Simulation summary

According to DFT-r2SCAN, FeMnGe in Pnma has an energy above hull (E_hull) of 75 meV/atom, a cohesive energy (E_coh) of 4.01 eV/atom, an electronic density of states at the Fermi level N(EF) of 0.48 per eV per atom, a band-structure Sommerfeld coefficient γ_band of 3.42 mJ/(mol K²) and a ρ of 7.85 g/cm³.

At the DFT-r2SCAN level, Ir2TiBa3O9 in P6_3/mmc shows a vibrational entropy S_vib at T = 50 K of 30 J/(mol K), a vibrational entropy S_vib at T = 100 K of 100 J/(mol K), a vibrational entropy S_vib at T = 200 K of 240 J/(mol K), a vibrational entropy S_vib at T = 298 K of 352 J/(mol K), a vibrational entropy S_vib at T = 600 K of 586 J/(mol K) and a vibrational entropy S_vib at T = 1000 K of 771 J/(mol K).

At the PBEsol+DMFT level, the (11-20) surface plane of SnNi2Sb in P-6m2 (3.9 Å thick film) shows an electronic heat capacity coefficient of 4.012 mJ/(mol K²).

At the DFT-r2SCAN level, Al3Mn2Si2 in Cm shows an energy above hull (E_hull) of 130 meV/atom, a cohesive energy (E_coh) of 3.94 eV/atom, an electronic density of states at the Fermi level N(EF) of 0.28 per eV per atom, a band-structure Sommerfeld coefficient γ_band of 4.69 mJ/(mol K²) and a ρ of 4.45 g/cm³.